Within r2SCAN, ScMnSn [P-62m] is found to have a volume of the unit cell of 184.8 Å³, a number of formula units Z of 3 and a volume per atom of 20.53 Å³.
Within HSE12s+SOC, delta3-MoN is found to have a volume of the unit cell of 155.9 Å³ and a number of atoms in the cell of 16.
CaYPt$_2$Ga [Imm2] was studied in HISS, where its volume of the unit cell equals 208.9 Å³ and its number of atoms in the cell equals 10.
Hf$_2$Ge [I4/mcm] was studied in LDA, where its volume of the unit cell equals 220.4 Å³ and its number of atoms in the cell equals 12.
PdSb [Fm$\bar{3}$m] was studied in LAK, where its volume of the unit cell (8 atoms) equals 181.5 Å³.
LuIr$_3$Si$_2$ [P6/mmm] was studied in r2SCAN, where its volume of the unit cell (6 atoms) equals 95.34 Å³.
Ni$_2$CoGa [F$\bar{4}$3m] was studied in SevenNet-l3i5 (machine-learned potential), where its volume of the unit cell equals 182.4 Å³, its number of formula units Z equals 4 and its volume per atom equals 11.40 Å³.
RbKAuAs [Ama2] was studied in HSE06, where its volume of the unit cell (16 atoms) equals 512.2 Å³ and its volume per atom equals 32.01 Å³.
Mo2GeSi3 [Amm2] was studied in LAK, where its volume of the unit cell equals 168.4 Å³, its number of atoms in the cell equals 12 and its volume per atom equals 14.03 Å³.
Within r2SCAN, Ba3W2O9 [R-3m] is found to have a volume of the unit cell (hexagonal axes) of 596.8 Å³ and a number of formula units Z of 3.
zinc-blende MgSe [F$\bar{4}$3m] was studied in LDA, where its volume of the unit cell (Z = 4) equals 202.5 Å³ and its volume per atom equals 25.31 Å³.
MgCuSn [F$\bar{4}$3m] was studied in PBEsol, where its volume of the unit cell (Z = 4) equals 232.9 Å³.
Within PET-OMat-S (machine-learned potential), PtGa4 [Ccce] (remark: doubtful: it relaxed to a cell whose proportions differ from the given one's by over 8%) is found to have a volume of the unit cell (20 atoms) of 383.9 Å³.
Within r2SCAN+rVV10, Al$_2$Si$_2$O$_7$ [C2/c] is found to have a volume of the unit cell of 458.9 Å³ and a number of atoms in the cell of 44.
Within r2SCAN+rVV10, ZrTiFe$_2$H$_2$ [C2/m] (remark: doubtful: the cells may be in different spin or electronic states, so their differences needn't come from the stated change) is found to have a volume of the unit cell of 243.9 Å³ and a number of atoms in the cell of 24.
Within HSE06, CoAgSb$_2$ [P$\bar{3}$m1] is found to have a volume of the unit cell (Z = 1) of 80.10 Å³ and a volume per atom of 20.03 Å³.
γ-MoC [P$\bar{6}$m2] was studied in PBE, where its volume of the unit cell (Z = 1) equals 20.83 Å³ and its volume per atom equals 10.41 Å³.
Within PBEsol, RePd$_2$Co [I4/mmm] is found to have a volume of the unit cell of 105.8 Å³ and a number of atoms in the cell of 8.
HfSSe [P$\bar{3}$m1] was studied in optB88-vdW, where its volume of the unit cell equals 144.0 Å³ and its number of atoms in the cell equals 6.
Within r2SCAN, Hf2InB2 [Cmmm] is found to have a volume of the unit cell of 148.5 Å³ and a number of atoms in the cell of 10.
Within MACE-MPA-0 (machine-learned potential), LiZn2SbSe4 [I-42m] is found to have a volume of the unit cell of 428.4 Å³ and a number of atoms in the cell of 16.
Y$_4$AsP$_2$Se [P2/m] was studied in PET-OMat-S (machine-learned potential), where its volume of the unit cell (8 atoms) equals 188.4 Å³ and its volume per atom equals 23.54 Å³.
Within TPSS, SrIr$_2$As$_2$ [I4/mmm] is found to have a volume of the unit cell of 202.0 Å³ and a number of atoms in the cell of 10.
BaGaAs [P3m1] was studied in MS2, where its volume of the unit cell (3 atoms) equals 84.91 Å³.
Within r2SCAN, KAuH3 [I4/mmm] is found to have a volume of the unit cell of 287.0 Å³, a number of formula units Z of 4 and a volume per atom of 14.35 Å³.
TiTaCAs [P63mc] was studied in r2SCAN, where its volume of the unit cell (8 atoms) equals 109.5 Å³.
Ti$_{12}$Mn$_{12}$N$_5$ [F$\bar{4}$3m] was studied in r2SCAN, where its volume of the unit cell (116 atoms) equals 1478 Å³ and its volume per atom equals 12.74 Å³.
Within r2SCAN, Ge$_3$As$_4$ [P$\bar{4}$3m] is found to have a volume of the unit cell (Z = 1) of 163.0 Å³ and a volume per atom of 23.29 Å³.
Mn$_4$P$_2$S [I$\bar{4}$m2] was studied in r2SCAN+rVV10, where its volume of the unit cell (Z = 2) equals 264.6 Å³.
Ta6TiV3Ag2 [I4mm] was studied in r2SCAN, where its volume of the unit cell (Z = 2) equals 399.5 Å³ and its volume per atom equals 16.64 Å³.
Zn$_5$Ga [P$\bar{6}$m2] was studied in WC, where its volume of the unit cell (6 atoms) equals 85.56 Å³ and its volume per atom equals 14.26 Å³.
Rh2InTe [P21/c] was studied in r2SCAN, where its volume of the unit cell equals 302.1 Å³ and its number of atoms in the cell equals 16.